DFT results

HfTi₂Zn (P4/mmm)
functional: r²SCAN
D(EF) with spin-orbit interaction: 0.76 per eV per atom
binding energy per atom relative to free atoms (SOC included): 4.29 eV per atom

Na3Ni(CO3)(PO4) (P21/m)
functional: r²SCAN+U
calculated smallest valence-to-conduction band separation at the same k-point: 4.31 eV

wurtzite AlSb (P63mc), -1.5% biaxial strain in the (0001) plane
functional: r²SCAN
lowest q = 0 optical phonon frequency ν_opt (minus sign if imaginary): 50.55 cm^-1
directionally averaged lattice thermal conductivity κL at room temperature: 48.73 W/m·K
κL perpendicular to c at room temperature: 48.68 W/m·K
lattice thermal conductivity κL along c at room temperature: 48.83 W/m·K
average lattice thermal conductivity of the isotopically pure crystal at room temperature: 50.31 W/m·K
observed: unstrained AlSb (F-43m): thermal conductivity 0.56 W/(cm K); unstrained AlSb (cubic, F-43m): thermal conductivity 57 W/(m K) (300 K); unstrained AlSb (sphalerite, F-43m): thermal conductivity 60 W/(m K) (300 K)

CdZnSeS (R3m), at 300 K
functional: r²SCAN
heat-carrier mean free path (median): 130 nm
median velocity of the phonons responsible for heat conduction: 2.1 km s⁻¹
median lifetime of heat-carrying phonons: 61 ps